DFT results

| Compound | Symmetry | Case | Method | Result |
|---|---|---|---|---|
| TaInBa₄O₈ | Cmmm | hole carriers | r²SCAN with spin–orbit coupling | Seebeck coefficient α for a doping density of 1e+18/cm³ at 900 K 860 μV K⁻¹; Seebeck coefficient α for a doping density of 1e+19/cm³ at 900 K 662 μV K⁻¹; Seebeck coefficient α for a doping density of 1e+20/cm³ at 900 K 464 μV K⁻¹; Seebeck coefficient α for a doping density of 1e+21/cm³ at 900 K 270 μV K⁻¹ |
| CaHgSn | P63/mmc | - | DFT-r2SCAN | unscreened intraband plasma energy 2.38 eV; unscreened plasma energy (minimum over polarisation directions) 1.46 eV; first (lowest) plasmon energy 11.12 eV; −ε′/ε″ (633 nm) 0.06; percentage of solar radiation absorbed by an opaque slab 40 %; luminous transmittance T_lum for a 10 nm thin film 18 % |
| smirnite (Bi₂O₅Te) | - | n-type conduction | r²SCAN with spin–orbit coupling | Seebeck coefficient α for a doping density of 1e+18/cm³ at 900 K -611 μV K⁻¹; Seebeck coefficient α for a doping density of 1e+19/cm³ at 900 K -413 μV K⁻¹; Seebeck coefficient α for a doping density of 1e+20/cm³ at 900 K -216 μV K⁻¹; Seebeck coefficient α for a doping density of 1e+21/cm³ at 900 K -33 μV K⁻¹ |
| ilmenite SnCdO₃ | R3̄ | -2.4% [11̄00] uniaxial strain | r²SCAN+D3(BJ)-ATM | total energy per atom referenced to zero strain 4.232 meV/atom; σ (uniaxial, tension positive) -4.309 GPa |